1. In2GaAlP4 [P3m1]: PET-OMat-S (machine-learned potential) unit cell volume 188.7 Å³, number of atoms in the cell 8
2. CdSnN<sub>2</sub> [I-42d, No. 122]: r2SCAN-L conventional cell volume (16 atoms) 253.5 Å³
3. ordered W<sub>0.375</sub>Mo<sub>0.625</sub>N [C2/m, No. 12]: r2SCAN unit-cell volume 320.6 Å³, number of atoms in the cell 32
4. Li7Mg4N5 [R3m]: r2SCAN unit cell volume (hexagonal axes) 492.5 Å³, number of formula units Z 3
5. La<sub>2</sub>Ir<sub>2</sub>Zn [Immm, No. 71]: r2SCAN conventional cell volume 220.3 Å³, number of atoms in the cell 10
6. AlAsS<sub>2</sub>Se<sub>2</sub> [P-4, No. 81]: PBE+D3(BJ) unit cell volume 310.6 Å³, number of atoms in the cell 12
7. LiAl<sub>3</sub> [I4/mmm, No. 139]: r2SCAN volume of the conventional unit cell 127.8 Å³, number of atoms in the cell 8
8. WCoSi [Ama2, No. 40]: r2SCAN cell volume (24 atoms) 287.0 Å³
9. MgTlSb [P4/nmm, No. 129]: PET-OMAD-S (machine-learned potential) unit cell volume (6 atoms) 170.3 Å³
10. chalcopyrite ZnSiP<sub>2</sub>: r2SCAN unit cell volume (Z = 4) 302.4 Å³
11. CaMg<sub>4</sub>Ge<sub>3</sub> [P4/mmm, No. 123]: PET-OMAD-S (machine-learned potential) conventional cell volume 173.4 Å³, number of atoms in the cell 8, volume per atom 21.68 Å³
12. Ni<sub>2</sub>CuSn [R3m, No. 160]: PBEsol volume of the unit cell (hexagonal axes, 24 atoms) 308.6 Å³, volume per atom 12.86 Å³
13. LiAgIn2Sn2Se8 [Imm2]: PET-OMAD-S (machine-learned potential) unit-cell volume (Z = 2) 706.3 Å³
14. beta-Mn2V2O7 [C2/m]: r2SCAN conventional cell volume (Z = 2) 273.1 Å³
15. ordered Cd<sub>0.5</sub>Zn<sub>0.5</sub>Se [P3m1, No. 156]: PET-OMat-S (machine-learned potential) cell volume V 106.8 Å³, number of atoms in the cell 4
16. In<sub>3</sub>S<sub>4</sub> [Fd-3m, No. 227]: r2SCAN volume of the unit cell (Z = 8) 1349 Å³, volume per atom 24.09 Å³
17. ordered Zn<sub>0.75</sub>Cd<sub>0.25</sub>SnAs<sub>1.5</sub>Sb<sub>0.5</sub> [P1, No. 1]: r2SCAN unit cell volume 441.3 Å³, number of atoms in the cell 16
18. pyrochlore Y2Ti2O7 [Fd-3m]: HSE06 unit cell volume 1019 Å³, number of atoms in the cell 88
19. ScAsSSe<sub>3</sub> [P1, No. 1]: optB88-vdW unit cell volume 156.3 Å³, number of atoms in the cell 6
20. K<sub>2</sub>BaSi<sub>4</sub> [Ima2, No. 46]: PET-OMat-S (machine-learned potential) cell volume V (56 atoms) 1741 Å³, volume per atom 31.10 Å³
21. Mg<sub>2</sub>HgZnTe<sub>4</sub> [I-42m, No. 121]: r2SCAN unit cell volume 524.3 Å³, number of formula units Z 2
22. Lu2W2C3 [C2/m]: SevenNet-l3i5 (machine-learned potential) volume of the conventional unit cell 197.8 Å³, number of formula units Z 2
23. In<sub>2</sub>AlP<sub>2</sub>As [Imm2, No. 44]: PET-OMat-S (machine-learned potential) volume of the unit cell 303.8 Å³, number of atoms in the cell 12
24. Gd<sub>2</sub>Mo<sub>2</sub>O<sub>7</sub> [I4<sub>1</sub>/a, No. 88]: r2SCAN+U unit cell volume 559.2 Å³, number of formula units Z 4, volume per atom 12.71 Å³